DFT results

r²SCAN predicts that Eu2YTaO6 (P21/c) has a calculated lowest direct bandgap of 0.62 eV and a calculated band gap in the presence of spin-orbit coupling of 0.32 eV.